Simulation summary

With DFT-r2SCAN, we obtain for V4AuSiB2 [Amm2, No. 38] a volume of the unit cell of 196.1 Å³ and a number of formula units Z of 2.
Calculations on rocksalt LaP with r2SCAN+rVV10 yield a volume of the conventional unit cell of 221.5 Å³ and a number of formula units Z of 4.
Calculations on In4PAs3 [Amm2, No. 38] with rSCAN yield a volume of the unit cell of 444.0 Å³, a number of formula units Z of 2 and a volume per atom of 27.75 Å³.
Calculations on indium niobium oxide (InNbO4) [Pban, No. 50] with MACE-MPA-0+D3(BJ) (machine-learned potential) yield a unit cell volume of 139.4 Å³ and a number of formula units Z of 2.
With OFR2, we obtain for BaSrLaRuO6 [F-43m, No. 216] (remark: not the ground state) a volume of the unit cell (40 atoms) of 610.7 Å³.
With SOGGA, we obtain for rubidium potassium sodium phosphide (RbKNaP) [P63mc, No. 186] a unit cell volume of 249.5 Å³, a number of formula units Z of 2 and a volume per atom of 31.18 Å³.
With rev-vdW-DF2, we obtain for Sm4GaSbS9 [Aea2, No. 41] a unit cell volume (Z = 8) of 2713 Å³.
With DFT-r2SCAN, we obtain for strontium aluminum silicide (SrAlSi2) [Pnma, No. 62] a volume of the unit cell of 700.5 Å³ and a number of atoms in the cell of 32.
Calculations on barium lanthanum manganese oxide (Ba2La2Mn4O11) [Pmmm, No. 47] with r2SCAN+U yield a unit cell volume (19 atoms) of 244.2 Å³.
With DFT (LDA), we obtain for magnesium zinc selenide (MgZnSe2) [P4/mmm, No. 123] a unit cell volume of 76.18 Å³, a number of formula units Z of 1 and a volume per atom of 19.05 Å³.
Calculations on lanthanum palladium silicide (LaPd2Si) [R-3m, No. 166] with DFT-HSE06 yield a cell volume (hexagonal axes, Z = 3) of 241.4 Å³ and a volume per atom of 20.12 Å³.
With DFT-r2SCAN, we obtain for zirconium nickel aluminum antimonide (Zr2Ni2AlSb) [I-42d, No. 122] a volume of the conventional unit cell (24 atoms) of 437.0 Å³ and a volume per atom of 18.21 Å³.
Calculations on MgInZr8Cu2 [I4/mmm] with HISS yield a unit-cell volume of 509.8 Å³, a number of atoms in the cell of 24 and a volume per atom of 21.24 Å³.
With HSE12, we obtain for cobalt zinc germanide (Co2Zn2Ge) [P-3m1, No. 164] a unit cell volume (Z = 1) of 66.06 Å³ and a volume per atom of 13.21 Å³.
With MS2, we obtain for rocksalt SiC [Fm-3m, No. 225] a unit cell volume (Z = 4) of 65.64 Å³.
With DFT-PBEsol, we obtain for Hf3Ti [Imm2] a cell volume V of 163.1 Å³, a number of formula units Z of 2 and a volume per atom of 20.38 Å³.
With HISS, we obtain for Al3GaP2AsSb [Pmm2, No. 25] a volume of the conventional unit cell (8 atoms) of 182.3 Å³.
With PBE+U, we obtain for Sr3SmV2O9 [P63/mmc] a cell volume of 428.4 Å³ and a number of formula units Z of 2.
Calculations on TaZrN2 [P-6] with DFT-PBEsol yield a cell volume V of 143.0 Å³ and a number of atoms in the cell of 12.
With DFT-PBEsol, we obtain for magnesium lanthanum rhodium silicide (MgLaRhSi2) [I-4m2, No. 119] a conventional cell volume of 183.7 Å³, a number of atoms in the cell of 10 and a volume per atom of 18.37 Å³.
Calculations on MgAu2Zn6 intermetallic [C2/m, No. 12] with DFT-r2SCAN yield a cell volume V of 287.8 Å³ and a number of atoms in the cell of 18.
With DFT-r2SCAN, we obtain for Ba5SrPd4 intermetallic [C2/m, No. 12] a unit cell volume (20 atoms) of 791.8 Å³.
With MACE-MPA-0 (machine-learned potential), we obtain for lithium tin phosphide (LiSnP) [P4/nmm, No. 129] a unit cell volume (Z = 2) of 135.9 Å³ and a volume per atom of 22.64 Å³.
Calculations on wurtzite CdTe with DFT-HSE06 yield a unit-cell volume (4 atoms) of 141.5 Å³.
Calculations on NaCrSi2O6 pyroxene with revPBE+D3 yield a volume of the conventional unit cell of 422.4 Å³, a number of atoms in the cell of 40 and a volume per atom of 10.56 Å³.
With DFT-PBEsol, we obtain for MoCu intermetallic [Pnma, No. 62] a unit cell volume of 214.4 Å³ and a number of atoms in the cell of 16.
Calculations on cesium barium uranium sulfide (Cs3Ba2US6) [C2/m, No. 12] with r2SCAN+rVV10 yield a unit-cell volume (24 atoms) of 805.2 Å³ and a volume per atom of 33.55 Å³.
With DFT-r2SCAN, we obtain for CaGeN [P4/nmm, No. 129] a volume of the unit cell of 95.16 Å³ and a number of atoms in the cell of 6.
Calculations on cesium gadolinium cadmium selenide (CsGdCdSe3) [Cmcm, No. 63] with DFT-PBE yield a unit cell volume (Z = 4) of 801.1 Å³.
With DFT-r2SCAN, we obtain for indium titanium nitride (In2Ti4N3) [P-3m1, No. 164] a conventional cell volume of 117.7 Å³ and a number of atoms in the cell of 9.
Calculations on Li18Si5Ge3 [P3m1, No. 156] with PW91 yield a unit-cell volume (26 atoms) of 402.1 Å³.
Calculations on titanium zirconium oxide (Ti3ZrO8) [Pm, No. 6] with rigid-ion Morse (force field) yield a unit cell volume (12 atoms) of 214.1 Å³.